Task: estimate the DFT-r2SCAN result for Mg7Ge4 (space group P-43m).
Answer: total magnetic moment per atom 0.00 μ_B/atom

Task: estimate the r2SCAN+rVV10 result for PbSnSe2 (space group Pmn2_1, orthorhombic).
Answer: total magnetic moment per atom 0.00 μ_B/atom

Task: estimate the DFT-r2SCAN result for YCuS2 (space group C2/m, monoclinic).
Answer: total magnetic moment per atom 0.00 μ_B/atom

Q: What does r2SCAN+rVV10 give for LaNi2Ge2 (space group I4/mmm, tetragonal)?
A: The total magnetic moment per atom is 0.00 μ_B/atom.

Q: What does DFT-PBE give for MnFe2IrSi2 (space group P-3m1, trigonal)?
A: The total magnetic moment per atom is 0.00 μ_B/atom.

Q: What does r2SCAN+rVV10 give for Ba3N4 (space group Immm, orthorhombic)?
A: The total magnetic moment per atom is 0.03 μ_B/atom.

Q: What does r2SCAN+rVV10 give for LuYO2I2 (space group R3m, rhombohedral)?
A: The total magnetic moment per atom is 0.00 μ_B/atom.

Task: estimate the SCAN result for FeCoB2 (space group P21/m).
Answer: total magnetic moment per atom 0.28 μ_B/atom

Task: estimate the DFT-r2SCAN result for BaY2PdO5 (space group P4/mbm, tetragonal).
Answer: total magnetic moment per atom 0.00 μ_B/atom

Task: estimate the DFT-r2SCAN result for Ca2CuZn (space group Amm2, orthorhombic).
Answer: total magnetic moment per atom 0.00 μ_B/atom

Task: estimate the r2SCAN+rVV10 result for Na2ThSnSe4 (space group P2/m).
Answer: total magnetic moment per atom 0.00 μ_B/atom

Q: What does DFT-r2SCAN give for Ga(NH2)I2 (space group P2_12_12_1, orthorhombic)?
A: The total magnetic moment per atom is 0.00 μ_B/atom.